First-principles data

compound; symmetry; functional; result
ZrFe15P64; C2, no. 5; r2SCAN; unit cell volume (Z = 2) 2307 Å³
MgCd4ZnSe6; P3m1, no. 156; r2SCAN; "unit cell volume 328.7 Å³; number of formula units Z 1"